Calculated properties

Ni₄InSn₆ intermetallic [I4̄2m, #121] | r²SCAN | Re(ε) at 633 nm: -3.2 | imaginary part of the dielectric function at 633 nm: 19
Au₃InGaSn intermetallic [P2₁/m, #11] | r²SCAN | Re(ε) at 633 nm: -28 | imaginary part of the dielectric function at 633 nm: 23